Calculated properties

Calculations on the (100) surface of CuCr2S4 (Fd-3m) with r²SCAN yield a r2SCAN energy change on adsorption of H2O without dissociation of -0.83 eV.
With r²SCAN, we obtain for the (010) facet of ScIn2 (#65) a r2SCAN energy change on adsorption of H2O without dissociation of -0.90 eV.